Q: What does r²SCAN give for PbHg2ZnS4 (space group R3m)?
A: The electron effective mass is 0.16 m0.

Task: estimate the vdW-DF3-opt2 result for Rb₂NaIrCl₆ (space group Fm-3m, No. 225).
Answer: electron effective mass 0.63 m0

Q: What does r²SCAN give for Na2MoO4 (space group Fddd)?
A: The electron effective mass is 2.40 m0.

Task: estimate the r2SCAN+rVV10 result for RbLaTeCl₂ (space group Cmcm, No. 63).
Answer: electron effective mass 0.45 m0